DFT results

Compound	Symmetry	Theory	Remark	Result
Ba2BiCdP	Cmc21, no. 36	r²SCAN	doubtful: this method may have relaxed the cell to another structure than the given one	cell volume 714.8 Å³; number of atoms in the cell 20; volume per atom 35.74 Å³
BaLaMg2Sn2	P-3m1, no. 164	r²SCAN	-	cell volume (Z = 1) 187.6 Å³; volume per atom 31.26 Å³
Al8S3Se3Te2	Cm, no. 8	r2SCAN+D3(BJ)	-	cell volume 808.9 Å³; number of atoms in the cell 32; volume per atom 25.28 Å³
AlGaP2	Pmmn, no. 59	GFN1-xTB (tight binding)	-	cell volume 143.1 Å³; number of formula units Z 2